Simulation summary

| crystal | symmetry | case | functional | remark | result |
|---|---|---|---|---|---|
| CoBa₂O₄ | #62 | - | r2SCAN+U | - | calculated minimum direct energy gap 1.88 eV |
| Nb₄SiTe₄ | #55 | evaluated at temperature T = 600 K | r2SCAN+rVV10 | metallic, and in good metals electrons carry most of the heat; the lattice part leaves out scattering by electrons, so may be too high | phonon thermal conductivity in the a direction inside one 100 nm grain 0.31 W/m·K; phonon thermal conductivity in the b direction inside one 100 nm grain 0.33 W/m·K; c-axis κ_ph within one 100 nm crystallite 6.9 W/m·K |